HfTa2NbC4 (Pmm2) / r2SCAN / electron-phonon interaction constant lambda 0.888 / mean free path of electrons at 300 K 3.747 nm
SrZnGa2Sn (Imm2) / r2SCAN / electron-phonon interaction constant lambda 0.451 / mean free path of electrons at 300 K 8.390 nm
cubic Cu7Ge (Fm-3m, cubic), strained +2.25% in shear between [110] and [001] / r2SCAN / electron-phonon interaction constant lambda 0.208 / mean free path of electrons at 300 K 19.22 nm
orthorhombic Nb3Cu (Cmmm, orthorhombic), lattice fixed to that of Nb3Pd / r2SCAN / electron-phonon interaction constant lambda 0.715 / mean free path of electrons at 300 K 3.866 nm